YCuF5 (C2/c) by HSE06 => sizes of the largest moments within atomic spheres (Cu) 0.83 μB
Li2CuF4 (P4122) by HSE06 => sizes of the largest moments within atomic spheres (Cu) 0.82 μB
Sc6SiTe5 (C2/m) by HSE06 => sizes of the largest moments within atomic spheres (Sc) 0.18 μB
Cl6CrCsSc (C2) by HSE06 => sizes of the largest moments within atomic spheres (Cr) 3.45 μB
BiMnO4 (I41md) by HSE06 => sizes of the largest moments within atomic spheres (Mn) 3.38 μB
Li4MnO6Ta (C2) by HSE06 => sizes of the largest moments within atomic spheres (Mn) 3.30 μB
Cs4Ca3InCl12 (Im-3m) by HSE06 => sizes of the largest moments within atomic spheres (In) 0.33 μB
La2V2N5 (P1) by HSE06 => sizes of the largest moments within atomic spheres (V) 0.68 μB